| compound | symmetry | system | theory | result |
|---|---|---|---|---|
| TiPdZn2 | Fm-3m | - | revPBE | DOS within ~0.2 eV of E_F 0.505 states/eV per atom; mean magnitude of the group velocity on the Fermi surface 3.125 10⁵ m/s |
| WV2 | Fd-3m | - | r²SCAN | DOS within ~0.2 eV of E_F 0.502 states/eV per atom; G_VRH 100.6 GPa; Young's modulus (Voigt–Reuss–Hill average) 265.9 GPa; C11 390.8 GPa; C12 177.0 GPa; C44 96.63 GPa |
| ε-HfH2 | I4/mmm | - | AM05 | DOS within ~0.2 eV of E_F 0.169 states/eV per atom |
| Ta2WCu | P4/mmm | - | GGA-PBEsol | DOS within ~0.2 eV of E_F 0.859 states/eV per atom; mean magnitude of the group velocity on the Fermi surface 3.194 10⁵ m/s; G_VRH 71.56 GPa; Young's modulus (Voigt–Reuss–Hill average) 194.1 GPa; C11 323.4 GPa; C12 207.9 GPa |
| Mo2ZrCN2 | P3m1 | - | r²SCAN | DOS within ~0.2 eV of E_F 0.480 states/eV per atom; intraband plasma frequency ω_p (isotropic average) 4.909 eV; ω_p (basal plane) 5.650 eV; c-axis unscreened plasma energy 2.908 eV; direction-averaged ρλ 9.935 10⁻¹⁶ Ω m²; product of resistivity and electron mean free path in the ab plane 7.657 10⁻¹⁶ Ω m² |
| perovskite-type Sc3BIn | - | - | DFT-LDA | DOS within ~0.2 eV of E_F 1.127 states/eV per atom |
| BP | P-6m2 | - | TPSS | DOS within ~0.2 eV of E_F 0.298 states/eV per atom; mean magnitude of the group velocity on the Fermi surface 14.49 10⁵ m/s |
| HfSTe | - | sheet, two layers, parallel, S over Te | GGA-PBE | DOS within ~0.2 eV of E_F 0.313 states/eV per atom |